According to r²SCAN, a (102)-oriented surface of monoclinic SrCa3Ti8F40 in Cm has a surface energy σ of 0.27 J m-2.

At the r2SCAN+SOC level, a (010)-oriented surface of orthorhombic Y6Rh5Cu in Cmmm (7.2 Å thick film) (remark: doubtful) shows a DOS within ~0.2 eV of E_F of 0.619 states/eV per atom.

At the r2SCAN+U shifted to the HSE06 gap level, triclinic Fe2GeO5 in P-1 shows an absorption threshold for vertical transitions at α = 1 μm⁻¹ of 3.33 eV, a calculated absorption onset energy minus bandgap of 0.38 eV, an absorption threshold for vertical transitions at α = 10 μm⁻¹ of 3.93 eV, a direct-transition absorption coefficient α(589 nm) of 0.00 per μm and an ideal solar cell efficiency for a 0.5 μm thick absorber with direct absorption only of 1.9 %.

According to vdW-DF3-opt1, orthorhombic Cs3Au2I in Immm (at the lattice parameters of Cs3Au2Br) has a lowest zone-centre optic mode frequency (negative when imaginary) of 18.92 cm^-1.